At the HSE06+D3 level, ZnSiSb2 (I-42d) shows a formation energy per atom of 0.0 eV/atom.
At the r²SCAN level, Y2Zn16Si (R3m) shows a formation energy per atom of -0.2 eV/atom.
At the r2SCAN-L level, Sc2Nb2BiAs (Cmcm, orthorhombic) (remark: doubtful: it includes the strain energy of another functional's geometry) shows a formation energy per atom of -0.6 eV/atom.
According to r2SCAN+rVV10, RbLuTe2 (P63/mmc) has a formation energy per atom of -1.6 eV/atom.
At the LDA level, Y3Ru2Al (P4/mmm, tetragonal) shows a formation energy per atom of -0.4 eV/atom.
According to r²SCAN, Pd3PtSe4 (P4_2/m, tetragonal) has a formation energy per atom of -0.4 eV/atom.
At the HSE06 level, BaLaZn2In2 (P-3m1, trigonal) shows a formation energy per atom of -0.5 eV/atom.
At the r²SCAN level, TaAl2 (Immm, orthorhombic) shows a formation energy per atom of -0.1 eV/atom.
At the AM05 level, HfO2 (C2/m) shows a formation energy per atom of -3.5 eV/atom. In the lab, HfO2 (phase not stated) shows a formation enthalpy of -271.5 kcal/mol (298 K).
At the r²SCAN level, Hf4RhPd (Cmmm, orthorhombic) shows a formation energy per atom of -0.6 eV/atom.
According to r²SCAN, Li5BiSi2O8 (C2, monoclinic) has a formation energy per atom of -2.4 eV/atom.
At the PBEsol level, BaSrIrO4 (Cmmm) shows a formation energy per atom of -2.0 eV/atom.
At the PET-OMAD-S (machine-learned potential) level, Zn2Si2P3As (C2, monoclinic) shows a formation energy per atom of -0.3 eV/atom.
At the r2SCAN+rVV10 level, Tl6Ti2O7 (R-3, rhombohedral) shows a formation energy per atom of -1.8 eV/atom.
At the SCAN level, antifluorite dilithium selenide (Fm-3m, cubic) shows a formation energy per atom of -1.4 eV/atom. When it is measured, the formation enthalpy is -417 kJ/mol (CaF2 structure (C1), 298 K).
At the r²SCAN level, FePt2Zn (P4/mmm, tetragonal) shows a formation energy per atom of -0.5 eV/atom.
According to MACE-MPA-0 (machine-learned potential), Y2Ir2AlGa2 (Cm, monoclinic) has a formation energy per atom of -0.8 eV/atom.
At the r²SCAN level, Mn3CoP4 (Pm, monoclinic) shows a formation energy per atom of -0.5 eV/atom.
At the HSE06 level, cobalt arsenide sulfide (Pmn2_1, orthorhombic) shows a formation energy per atom of -0.5 eV/atom.
At the LDA level, Zr2NiAu (P4mm) (remark: doubtful: it includes the strain energy of another functional's geometry) shows a formation energy per atom of -0.4 eV/atom.
According to MS-PBEl, L12 TiCo3 (Pm-3m) (remark: doubtful) has a formation energy per atom of -0.3 eV/atom.
According to r²SCAN, La2Pt8B (Amm2, orthorhombic) has a formation energy per atom of -0.9 eV/atom.
At the r²SCAN level, BaEuZr2O6 (P4/mmm, tetragonal) shows a formation energy per atom of -3.5 eV/atom.
According to r²SCAN, MnZr7O16 (P1, triclinic) has a formation energy per atom of -3.5 eV/atom.
At the r²SCAN level, YPaC3 (P4/nmm, tetragonal) shows a formation energy per atom of -0.4 eV/atom.
At the r²SCAN level, Zr4Ti2In3C3 (C2/c, monoclinic) shows a formation energy per atom of -0.8 eV/atom.
At the r²SCAN level, a substitutionally disordered alloy of Ni3Si0.25Ge0.75 (Pm-3m, cubic) shows a formation energy per atom of -0.3 eV/atom.
According to r²SCAN, ZrRhCuIn (F-43m) has a formation energy per atom of -0.5 eV/atom.
According to r²SCAN, La2V3Si4 (P2_1/c, monoclinic) has a formation energy per atom of -0.5 eV/atom.
According to r²SCAN, CsZn4P3 (R-3m, rhombohedral) has a formation energy per atom of -0.4 eV/atom.
At the r2SCAN+U level, MgGaCrO4 (P4122) shows a formation energy per atom of -2.6 eV/atom.
According to r2SCAN+rVV10, Tl6TaCl12 (R-3, rhombohedral) has a formation energy per atom of -1.3 eV/atom.